perovskite potassium trifluoromagnesate [No. 221]; PBEsol (remark: the highest of several); LO phonon at Γ 552 cm⁻¹